Simulation summary

r2SCAN+rVV10 predicts that SrCoP (space group P4/nmm) has a magnitude of the Co quadrupole coupling constant of 22.5 MHz, a maximum cobalt nuclear quadrupole resonance (NQR) frequency of 4.81 MHz, an EFG V_zz (P) of 0.77 ×10²¹ V/m² and an electric field gradient asymmetry η at the phosphorus nucleus of 0.00.
DFT-r2SCAN predicts that orthorhombic Cu4La2CaSi4 (space group Immm, #71) has a magnitude of the La quadrupole coupling constant of 26.2 MHz and a maximum lanthanum nuclear quadrupole resonance (NQR) frequency of 5.62 MHz.